Computed values

| Formula | Symmetry | Theory | Magnetic moment [μB per formula unit] |
|---|---|---|---|
| Ga$_2$Ge | P4/mmm | r2SCAN | 0.00 |
| Cs$_2$Ag$_3$Br$_7$ | Pm | r2SCAN+rVV10 | 0.00 |